Calculated properties

F7 Ni2 Tl3 (space group Cmmm, #65) by r2SCAN+U+rVV10 -> largest spin moment within a sphere 1.73 μB
CuFeF6 (space group R-3), at 600 K by r2SCAN+U -> frequency below which heat is carried in 100 nm grains (50%) 93 cm-1, frequency below which heat is carried in 100 nm grains (90%) 324 cm-1
alpha-Pt₂Si, uniaxial strain ∥ [001]: +1% by HSE06 (remark: without LO-TO splitting) -> top optical phonon 331 cm-1
Cl2 Ge1 Ho1 Nd1 (space group P3m1, #156) by r2SCAN+rVV10 shifted to the HSE06 gap -> refractive index at long wavelengths 3.50, electronic permittivity 12.2, refractive index at 589 nm 2.10, birefringence at long wavelengths 1.126, birefringence at 589 nm 1.361, onset of direct absorption at 1 per μm 0.85 eV
Cs1 S4 Y1 (space group P4/nbm, #125) by r2SCAN+rVV10 -> energy of formation -1.47 eV/atom
Ag1 As1 Sr1 (space group P6₃/mmc, #194), conduction electrons by HSE06 with spin–orbit coupling -> highest power factor over relaxation time (with a coefficient of at least 100 microvolt per K, 300 K) 1.1 ×10¹⁰ W/(m K² s)
Y2Hf3TiRh6 (space group I4mm) by v2-sregTM -> density of states within about 0.4 eV of the Fermi level 0.752 states/eV per atom
YNi4Pt (space group Cmmm) by r2SCAN -> interband ε2 (0.5 eV) 65, interband ε2 (0.75 eV) 54, interband ε2 (1 eV) 46, interband ε2 (1.25 eV) 37, interband ε2 (1.5 eV) 30, interband ε2 (2 eV) 22
Si2 V2 W1 (space group P4/mbm, #127) by HISS -> density of states within about 0.2 eV of the Fermi level 0.369 states/eV per atom
Ag1 Ca1 Si3 (space group I4mm, #107) by rev-vdW-DF2 -> volume 18.8 Å³/atom
Fe1 Nd4 O1 S6 (space group P6₃mc, #186) by r2SCAN shifted to the HSE06 gap -> refractive index at long wavelengths 2.44, electronic permittivity 5.95, refractive index at 589 nm 2.57, birefringence at long wavelengths 0.109, birefringence at 589 nm 0.212, onset of direct absorption at 1 per μm 2.69 eV
Ni9 Sc1 Zr2 (space group P4/mmm, #123) by r2SCAN -> states at the Fermi level per eV per atom of its element (Sc 3d) 0.062, states at the Fermi level per eV per atom of its element (Zr 4d) 0.084, states at the Fermi level per eV per atom of its element (Ni 3d) 0.40
Zr2MoCu (space group Fm-3m), neutral H interstitial, 32-atom cell by PBEsol -> density of states within about 0.4 eV of the Fermi level 0.708 states/eV per atom
Fe1 Mn3 Rh2 (space group P4/mmm, #123) by r2SCAN -> density 8.523 g/cm³, mean distance to the nearest neighbour 2.612 Å, lattice constant a 2.993 Å, lattice constant c 9.278 Å, mean distance from the Mn site to its 14 nearest neighbours 2.795 Å
CaZnOTe (space group P63mc) by r2SCAN -> volume 21.4 Å³/atom
At2 Cs4 O1 (space group I4/mmm, #139) by r2SCAN+rVV10 shifted to the HSE06 gap -> refractive index at long wavelengths 1.79, electronic permittivity 3.20, refractive index at 589 nm 1.84, birefringence at long wavelengths 0.052, birefringence at 589 nm 0.088, onset of direct absorption at 1 per μm 3.41 eV